{"compound": "orthorhombic Ba2GaGe3", "space_group": "Fmmm, orthorhombic", "method": "r2SCAN meta-GGA", "unscreened plasma frequency [eV]": 3.62, "square root of the mean-square Fermi velocity [×10⁵ m/s]": 5.07, "product of resistivity and mean free path [×10⁻¹⁶ Ω m²]": 20.9, "smallest intraband plasma frequency [eV]": 1.89, "highest plasma frequency ωp in any direction [eV]": 4.52, "ρλ product along the best axis [×10⁻¹⁶ Ω m²]": 14.0}
{"compound": "hexagonal CuVS2", "space_group": "P6_3/mmc, hexagonal", "method": "r2SCAN shifted to the HSE06 gap", "theoretical absorption threshold measured from the band-gap energy [eV]": 0.01, "direct optical absorption onset E_onset at 10 μm⁻¹ [eV]": 1.07, "589 nm absorption coefficient due to k-conserving transitions [per μm]": 32, "ideal PCE at 0.5 μm absorber thickness (direct transitions only) [%]": 19.2}
{"compound": "ZrCuGe2", "space_group": "P4/nmm", "method": "r2SCAN meta-GGA", "λe-ph": 0.44, "relative contribution of the three lowest phonon branches to λ [%]": 14, "superconducting transition temperature [K]": 0.69, "anisotropic Tc [K]": 0.80, "McMillan superconducting critical temperature [K]": 0.77, "critical temperature Tc estimated with the Allen–Dynes equation [K]": 0.78}
{"compound": "cubic Dy4CoCd", "space_group": "F-43m, cubic", "method": "r2SCAN meta-GGA", "imaginary part of the interband dielectric function at 3 eV": 12, "imaginary part of the interband dielectric function at 5 eV": 4.9}
{"compound": "orthorhombic HfTa2P", "space_group": "Cmcm, orthorhombic", "method": "r2SCAN meta-GGA", "Hf 5d contribution to N(EF) in states per eV per Hf atom": 0.40, "Ta 5d contribution to N(EF) in states per eV per Ta atom": 0.51, "P 3p contribution to N(EF) in states per eV per P atom": 0.036}
{"compound": "LuBi(BO3)2", "space_group": "R-3", "system": "interstitial H, in the growth that favours it most", "method": "r2SCAN with HSE06 band edges", "formation energy in the +1 charge state with the Fermi level at the valence band maximum [eV]": -1.13, "formation energy in the -1 charge state with the Fermi level at the valence band maximum [eV]": 4.95}
{"compound": "triclinic C32H32N2O2", "space_group": "P-1, triclinic", "method": "r2SCAN+rVV10", "elastic modulus c45 [GPa]": 2.9, "elastic modulus c46 [GPa]": -6.7, "elastic modulus c56 [GPa]": -1.5}
{"compound": "hexagonal Sr2ZnSn3", "space_group": "P6_3/mmc, hexagonal", "method": "r2SCAN meta-GGA", "volume [Å³ per atom]": 30.4}
{"compound": "orthorhombic Li4NAt", "space_group": "Pbcm, orthorhombic", "method": "r2SCAN meta-GGA", "convex hull distance ΔE_hull [meV/atom]": 27, "density [g/cm³]": 3.70, "formation energy with SOC [eV per atom]": -0.644}
{"compound": "tetragonal MgPt2Al", "space_group": "P4/mmm, tetragonal", "system": "fixed MgAu2Al cell", "method": "GGA-PBEsol", "lowest zone-centre optic mode frequency (negative when imaginary) [cm^-1]": 65.08}
{"compound": "monoclinic La2NiScO6", "space_group": "P2_1/c, monoclinic", "method": "HSE06 hybrid DFT", "theoretical VBM–CBM gap [eV]": 2.41}
{"compound": "trigonal HgAs2O6", "space_group": "P-31m, trigonal", "method": "r2SCAN meta-GGA", "valence-band separation Ev1 − Ev2 [eV]": 0.00}
{"compound": "rhombohedral ScInSe2", "space_group": "R3m, rhombohedral", "system": "(11-20) surface plane, 9.6 Å thick", "method": "HISS+SOC", "valence band maximum below the vacuum level [eV]": 5.15}
{"compound": "tetragonal BeCN2", "space_group": "I-4m2, tetragonal", "system": "uniaxial strain ∥ [001]: -2%", "method": "r2SCAN meta-GGA", "remark": "without LO-TO splitting", "highest Γ-point phonon frequency [cm^-1]": 2205}
{"compound": "rhombohedral LaIr3", "space_group": "R-3m, rhombohedral", "system": "193Ir Mössbauer spectroscopy", "method": "r2SCAN meta-GGA", "mean IS (vs. metallic Ir) [mm/s]": 0.97}
{"compound": "La2YAl3", "space_group": "Cmmm", "method": "r2SCAN meta-GGA", "volume [Å³ per atom]": 26.2}
{"compound": "cubic Mg3Ru2", "space_group": "P4_132, cubic", "system": "(110) surface plane, outermost layer 2 Mg, subsurface Mg, 2 Mg and 2 Ru", "method": "r2SCAN meta-GGA", "work function Φ [eV]": 3.50}
{"compound": "rhombohedral Ba2CaSi2O6", "space_group": "R-3m, rhombohedral", "method": "r2SCAN meta-GGA", "electric field gradient (EFG) Vzz at barium nuclei [×10²¹ V/m²]": 14.0, "asymmetry parameter of the electric field gradient at Ba": 0.00, "magnitude of the Ba quadrupole coupling constant [MHz]": 79.7, "highest NQR transition frequency for Ba [MHz]": 39.8, "electric field gradient (EFG) Vzz at calcium nuclei [×10²¹ V/m²]": 0.09, "asymmetry parameter of the electric field gradient at Ca": 0.00}
{"compound": "triclinic Bi2Cu5B4O14", "space_group": "P-1, triclinic", "system": "temperature: 300 K", "method": "r2SCAN meta-GGA", "phonon frequency at 50% of cumulative κ_lat (grain size 100 nm) [cm^-1]": 55}
{"compound": "cubic CaPd3Ti4O12", "space_group": "Im-3, cubic", "system": "electrons in the conduction band", "method": "r2SCAN with spin–orbit coupling", "remark": "The undoped crystal's own electrons and holes change the coefficient by 10 μV/K or more up to 10¹⁸ per cm³ at 600 K and up to 10¹⁹ at 900 K, and the second set's often at heavier doping and lower temperature too. Those values hang on the gap, and on giving electrons and holes the same relaxation time. r2SCAN usually makes a gap too narrow. HSE06 gives these bands a gap of 2.12 eV", "absolute Seebeck coefficient S(T = 600 K) at doping level N = 1e+18 cm⁻³ [uV/K]": -683, "absolute Seebeck coefficient S(T = 600 K) at doping level N = 1e+19 cm⁻³ [uV/K]": -572, "absolute Seebeck coefficient S(T = 600 K) at doping level N = 1e+20 cm⁻³ [uV/K]": -377, "absolute Seebeck coefficient S(T = 600 K) at doping level N = 1e+21 cm⁻³ [uV/K]": -191}
{"compound": "orthorhombic Ba3CaSi2", "space_group": "Ibam, orthorhombic", "system": "Ho substitutional on Ca, in the growth limit that most favours this defect", "method": "r2SCAN with HSE06 band edges", "remark": "further charges may be stable", "E_form (EF at midgap) [eV]": -0.09}
{"compound": "SrCdCl4", "space_group": "I41/a", "method": "r2SCAN+rVV10", "per-atom electron population of the occupied Cd(4d) states": 10, "occupied Cd 4d band centre relative to the VBM [eV]": -6.35, "per-atom electron population of the occupied Cl(3p) states": 5.7, "occupied Cl 3p band centre relative to the VBM [eV]": -1.14}
{"compound": "Al2WO6", "space_group": "P-31m", "system": "electrons", "method": "HSE06 with spin–orbit coupling", "(S²σ/τ)_max at T = 300 K [×10¹⁰ W/(m K² s)]": 21, "(S²σ/τ)_max at T = 600 K [×10¹⁰ W/(m K² s)]": 41, "(S²σ/τ)_max at T = 900 K [×10¹⁰ W/(m K² s)]": 48}
{"compound": "NpSe2Cl2", "space_group": "C2/m", "method": "HSE06 hybrid DFT", "theoretical minimum vertical gap between the valence and conduction bands [eV]": 1.33}
{"compound": "trigonal Ba3Ge6O9N4", "space_group": "P3, trigonal", "system": "electrons in the conduction band", "method": "r2SCAN with spin–orbit coupling", "(S²σ/τ)_max at T = 300 K [×10¹⁰ W/(m K² s)]": 2.6, "(S²σ/τ)_max at T = 600 K [×10¹⁰ W/(m K² s)]": 7.1, "(S²σ/τ)_max at T = 900 K [×10¹⁰ W/(m K² s)]": 13}
{"compound": "Zr6SiP2", "space_group": "P-62m", "method": "DFT-LDA", "remark": "doubtful: it includes the strain energy of another functional's geometry", "formation energy from the elements [eV per atom]": -1.02}
{"compound": "orthorhombic Na2LiUSe4", "space_group": "Fmmm, orthorhombic", "method": "r2SCAN meta-GGA", "electron effective mass m* [m0]": 9.30}
{"compound": "AgZrGe2O7", "space_group": "C2", "method": "r2SCAN meta-GGA", "m* of holes at 6° from the normal to (100) [m0]": 2.4, "hole eff. mass (6° from c) [m0]": 5.8, "hole effective mass along the b axis [m0]": 22}
{"compound": "orthorhombic Cu2ZnGeSe2S2", "space_group": "Pmn2_1, orthorhombic", "system": "Cu vacancy", "method": "r2SCAN with HSE06 band edges", "E(-/0) - E_VBM [eV]": 0.06, "E_CBM - E(-/0) [eV]": 1.40}
{"compound": "monoclinic Ni2Al", "space_group": "C2/m, monoclinic", "method": "r2SCAN meta-GGA", "per-atom electron population of the occupied Ni(3d) states": 8.9, "Ni 3d-band center vs. EF (occupied states) [eV]": -2.06, "per-atom electron population of the occupied Al(3p) states": 2.4, "Al 3p-band center vs. EF (occupied states) [eV]": -4.33}
{"compound": "monoclinic SrPu(PO4)2", "space_group": "C2/m, monoclinic", "method": "r2SCAN+U", "formation energy from the elements [eV per atom]": -3.06}
{"compound": "rhombohedral Au3VSSe3", "space_group": "R3m, rhombohedral", "method": "r2SCAN meta-GGA", "harmonic mean of the directional hole effective masses [m0]": 0.451}